[r²SCAN+rVV10 shifted to the HSE06 gap] LaAgSe2 (R-3m): refractive index for 589 nm light polarised normal to the c axis = 3.11, refractive index along the c axis at 589 nm = 2.88
[r2SCAN] Ag4Zn5Ga2 (P2/m): bulk modulus B_0 = 91 GPa